Calculated properties

## sodium thallium manganese oxide (Na₂Tl₂MnO₆) (C2/m)
DFT (r2SCAN) results
distance to the next valence band of its spin: 0.01 eV

## Gd3Sc5O12 (Ia-3d)
DFT (r2SCAN) results
distance to the next valence band of its spin: 0.00 eV

## lithium manganese protactinium selenide (Li₃Mn₂PaSe₆) (C2/m)
DFT (r2SCAN) results
distance to the next valence band of its spin: 0.16 eV

## Mn(SO₄)F (C2/c)
r2SCAN+U results
distance to the next valence band of its spin: 0.73 eV

## cerium beryllium chromium sulfide (Ce₃BeCrS₇) (P6₃)
DFT (r2SCAN) results
distance to the next valence band of its spin: 0.00 eV
distance to the valence top of the other spin: 1.21 eV

## K₂MnCl₄F₂ (C2/m)
r2SCAN+U results
distance to the next valence band of its spin: 0.37 eV

## potassium nickel iridium fluoride (KNiIrF₆) (Imma)
r2SCAN+U results
distance to the next valence band of its spin: 0.04 eV

## strontium gallium iridium oxide (SrGaIrO₅) (C2/c)
DFT (r2SCAN) results
distance to the next valence band of its spin: 0.00 eV

## cesium scandium plutonium bromide (CsScPuBr₆) (C2)
r2SCAN+rVV10 results
distance to the next valence band of its spin: 0.00 eV

## cesium lanthanum gadolinium oxide (Cs₂LaGdO₄) (P-3m1)
DFT (r2SCAN) results
distance to the next valence band of its spin: 0.03 eV

## calcium silver neptunium oxide (Ca₂AgNpO₆) (C2/m)
DFT (r2SCAN) results
distance to the next valence band of its spin: 0.19 eV

## BaLa₃Cr₃TiO₁₂ (P2/c)
r2SCAN+U results
distance to the next valence band of its spin: 0.00 eV

## Cu₃O₂(BO₃) (P2₁/c)
DFT (r2SCAN) results
distance to the next valence band of its spin: 0.02 eV

## KIrHCl₆ (P1)
r2SCAN+rVV10 results
distance to the next valence band of its spin: 0.01 eV

## ordered Rb₀.₅Li₀.₅OsO₄ (C2/m)
DFT (r2SCAN) results
distance to the next valence band of its spin: 0.00 eV

## potassium cerium actinium sulfide (K₄CeAc₃S₈) (R-3m)
r2SCAN+rVV10 results
distance to the next valence band of its spin: 1.96 eV
distance to the valence top of the other spin: 1.95 eV

## Rb₂ReClF₅ (I4mm)
DFT (r2SCAN) results
distance to the next valence band of its spin: 0.06 eV

## SrAl₃CmO₇ (Cmm2)
DFT (r2SCAN) results
distance to the next valence band of its spin: 0.01 eV

## palladium ruthenium bromide (PdRuBr₆) (C2/m)
r2SCAN+rVV10 results
distance to the next valence band of its spin: 0.04 eV

## Ba₂Fe₂As₂N (C2/m)
DFT (r2SCAN) results
distance to the next valence band of its spin: 0.00 eV

## rubidium silver vanadium bromide (Rb₂AgVBr₆) (C2/m)
r2SCAN+U+rVV10 results
distance to the next valence band of its spin: 0.00 eV

## potassium osmium chloride (KOsCl₆) (C2/c)
r2SCAN+rVV10 results
distance to the next valence band of its spin: 0.00 eV

## europium lutetium copper sulfide (EuLuCuS₃) (Cmcm)
DFT (r2SCAN) results
distance to the next valence band of its spin: 0.00 eV
distance to the valence top of the other spin: 1.31 eV

## Rb2PuHCl6 (P-1)
r2SCAN+rVV10 results
distance to the next valence band of its spin: 0.18 eV
distance to the valence top of the other spin: 2.27 eV

## K₂MnP₂O₇ (P2₁/c)
r2SCAN+U results
distance to the next valence band of its spin: 0.00 eV

## sodium lanthanum neptunium selenide (Na₃La₂NpSe₆) (C2/m)
r2SCAN+rVV10 results
distance to the next valence band of its spin: 0.00 eV

## silver nickel manganese sulfide (Ag₂NiMn₂S₆) (C2/m)
DFT (r2SCAN) results
distance to the next valence band of its spin: 0.03 eV

## Ni(UO₂)₂(PO₄)₂·12H₂O (P-1)
r2SCAN+U+rVV10 results
distance to the next valence band of its spin: 0.19 eV
distance to the valence top of the other spin: 0.21 eV

## MnSnF6 (R-3)
r2SCAN+U results
distance to the next valence band of its spin: 0.14 eV

## strontium manganese oxide (Sr₄Mn₃O₁₀) (I4/mmm)
r2SCAN+U results
distance to the next valence band of its spin: 0.02 eV

## rubidium cerium actinium sulfide (Rb₄CeAc₃S₈) (R-3m)
r2SCAN+rVV10 results
distance to the next valence band of its spin: 1.94 eV
distance to the valence top of the other spin: 1.93 eV

## Ba2PdIrO6 (C2/m)
DFT (r2SCAN) results
distance to the next valence band of its spin: 0.09 eV